DFT results

tetragonal CaMgAl3 in No. 119, (112)-oriented surface by DFT (r2SCAN) => energy of oxygen adsorption with the regularized-restored SCAN (r²SCAN) functional -2.317 eV